First-principles data

Q: What does r2SCAN+rVV10 give for cubic Pt(111) deposited on cubic FeNi3(111)?
A: The work of separation is 4.62 J/m², the shortest distance across is 2.40 Å and the contact potential is 0.601 eV.

Task: estimate the r2SCAN with HSE06 band edges result for YBiO3 (yttrium bismuth oxide) (space group R3c).
Answer: p type limit above valence band 1.21 eV

Q: What does r²SCAN give for intermetallic Ti4Ni3Rh (space group R-3m)?
A: The hydrostatic bulk modulus is 168 GPa.

Task: estimate the r²SCAN result for Ca3Ga4O9 (space group Cmm2).
Answer: largest shear thickness coupling k2 2.9 %, largest clamped film e31f 0.41 C/m² and largest harvesting figure 1.8 GPa